Calculated properties

| crystal | space group | case | functional | remark | energy of defect formation with the Fermi level at the gap centre [eV] |
|---|---|---|---|---|---|
| monoclinic YSbS3 | #11 | nitrogen dopant on a sulfur site, site 2e, (x, y, z) = (0.46, 0.25, 0.33), μ limit with the lowest defect E_form | r²SCAN+rVV10 with HSE06 band edges | - | 2.39 |
| orthorhombic BaAu2P4 | #70 | sulfur dopant on a phosphorus site, at the defect's most favorable μ limit | r²SCAN with HSE06 band edges | - | 1.92 |
| orthorhombic Rb2Pt3S4 | #69 | rubidium antisite on the platinum site, site 8e, (x, y, z) = (0.25, 0.25, 0), μ limit with the lowest defect E_form | r²SCAN+rVV10 with HSE06 band edges | further charges may be stable | 2.03 |
| brookite (titanium(IV) oxide) | - | gallium dopant on a titanium site, at the defect's most favorable μ limit | r²SCAN with HSE06 band edges | - | 0.70 |
| RhSb2 | P21/c | Sn on Sb's site, site 4e at 0.16 0.14 0.83, in the growth that favours it most | r²SCAN with HSE06 band edges | - | 0.24 |
| Cu4CdZnSn2S8 | P-42m | Zn on Cu's site, in the growth that favours it most | r²SCAN with HSE06 band edges | - | 0.32 |
| monoclinic Cu2Ga2SeS3 | #5 | nitrogen dopant on a selenium site, at the defect's most favorable μ limit | r²SCAN with HSE06 band edges | - | 1.74 |
| MgSO4 | Cmcm | interstitial O, in the growth that favours it most | r²SCAN with HSE06 band edges | - | 3.75 |
| rhombohedral titanium disulphide (TiS2) | #166 | silicon dopant on a titanium site, at the defect's most favorable μ limit | r²SCAN+rVV10 with HSE06 band edges | - | 0.89 |
| Heusler Ru2TiSn | - | arsenic dopant on a tin site, at the defect's most favorable μ limit | r²SCAN with HSE06 band edges | further charges may be stable | 0.68 |
| orthorhombic Sr2CaP2 | #72 | strontium antisite on the calcium site, at the defect's most favorable μ limit | r²SCAN+rVV10 with HSE06 band edges | - | 0.28 |
| hexagonal actinium(III) chloride (AcCl3) | #176 | actinium-site vacancy, at the defect's most favorable μ limit | r²SCAN+rVV10 with HSE06 band edges | further charges may be stable | 1.69 |
| pyrochlore scandium pyrosilicate | - | phosphorus dopant on a silicon site, at the defect's most favorable μ limit | r²SCAN with HSE06 band edges | further charges may be stable | 0.88 |
| Cd2SeS | P-4m2 | S vacancy, in the growth that favours it most | r²SCAN+rVV10 with HSE06 band edges | - | 1.09 |
| tetragonal SrAu2S2 | #141 | gold-site vacancy, at the defect's most favorable μ limit | r²SCAN+rVV10 with HSE06 band edges | - | 0.29 |
| rhombohedral ScWN3 | #161 | tungsten-site vacancy, at the chemical potentials of the host's decomposition phases | r²SCAN with HSE06 band edges | further charges may be stable | 3.11 |
| orthorhombic HgCd2Te2Se | #36 | tellurium antisite on the selenium site, at the defect's most favorable μ limit | r²SCAN+rVV10 with HSE06 band edges | - | -0.09 |
| orthorhombic CaMgGe | #62 | lithium dopant on a calcium site, at the defect's most favorable μ limit | r²SCAN with HSE06 band edges | - | 0.05 |
| monoclinic Ba6Te3SeS2 | #12 | selenium-site vacancy, at the defect's most favorable μ limit | r²SCAN+rVV10 with HSE06 band edges | further charges may be stable | -0.74 |
| triclinic SrMoN3 | #1 | strontium-site vacancy, lattice site 1a (0.06 0.54 0.47), host decomposition products as atomic reservoirs | r²SCAN with HSE06 band edges | further charges may be stable | 2.79 |
| monoclinic Li4SeO5 | #15 | sodium dopant on a lithium site, 8f position, fractional coordinates 0.11, 0.17, 0.44, synthesis conditions most favouring the defect | r²SCAN with HSE06 band edges | - | 0.53 |
| monoclinic Zn2GeSiN4 | #4 | lithium dopant on a zinc site, lattice site 2a (0.08 0 0.37), host decomposition products as atomic reservoirs | r²SCAN with HSE06 band edges | further charges may be stable | 0.76 |
| monoclinic Hf2RhIrAs2 | #6 | tin dopant on an arsenic site, 1b lattice site, (x, y, z) = (0.62, 0.5, 0.38), growth limit where this defect forms most easily | r²SCAN with HSE06 band edges | - | 0.17 |
| brannerite-type magnesium metavanadate | - | magnesium interstitial, at the defect's most favorable μ limit | r²SCAN with HSE06 band edges | further charges may be stable | 0.95 |